Formula	Space group	Theory	Result
FeSi	C2/m	r²SCAN	highest spin moment in any atom-centred sphere 1.65 Bohr magnetons
Fr2MoOCl5	I4mm	r2SCAN+U+rVV10	highest spin moment in any atom-centred sphere 0.42 Bohr magnetons
Ra2NpAmO6	P-1	r2SCAN+U	highest spin moment in any atom-centred sphere 5.21 Bohr magnetons
Ba2GaPuS5	Cmc21	r2SCAN+rVV10	highest spin moment in any atom-centred sphere 4.65 Bohr magnetons; energy of the lowest competing magnetic order relative to the lowest altermagnetic order -0.6 meV per magnetic atom
Hf2Mn2Si2C	C2/m	r²SCAN	highest spin moment in any atom-centred sphere 1.62 Bohr magnetons
BaLa2CoO5	Immm	r2SCAN+U	highest spin moment in any atom-centred sphere 2.49 Bohr magnetons
Cs2SrU2O7	I4/mmm	r2SCAN+U	highest spin moment in any atom-centred sphere 0.85 Bohr magnetons
Ra2USe4	Pbam	r2SCAN+rVV10	highest spin moment in any atom-centred sphere 2.01 Bohr magnetons; splitting between spin-up and spin-down bands averaged over the top 1 eV of filled states 0.001 eV; average spin splitting within 1 eV above the conduction band minimum 0.002 eV; energy of the lowest competing magnetic order relative to the lowest altermagnetic order 0.1 meV per magnetic atom